First-principles data

DFT-PBEsol gives TaSi2 (tantalum disilicide) (I4/mmm, No. 139) a unit cell volume (Z = 2) of 86.52 Å³ and a volume per atom of 14.42 Å³.

rev-vdW-DF2 predicts that chalcopyrite copper iron sulfide has a unit cell volume (Z = 4) of 281.6 Å³.

DFT-r2SCAN predicts that NbTaC2 (P4/mmm) has a unit cell volume (4 atoms) of 44.79 Å³ and a volume per atom of 11.20 Å³.

DFT-r2SCAN gives PtRhTa2 (I4/mmm, No. 139) a cell volume V (Z = 2) of 126.8 Å³.

DFT-r2SCAN predicts that MoCsN2 (Fd-3m, No. 227) has a volume of the conventional unit cell (32 atoms) of 657.0 Å³.

PET-OMAD-S (machine-learned potential) predicts that NbTaP2 (P-6, No. 174) has a unit cell volume of 210.6 Å³ and a number of formula units Z of 3.

DFT-r2SCAN gives CdBeGe2As4 (I-4, No. 82) a unit cell volume of 358.9 Å³ and a number of atoms in the cell of 16.

AM05 predicts that Ta3MoC4 (Pm-3m) has a cell volume V (8 atoms) of 85.83 Å³ and a volume per atom of 10.73 Å³.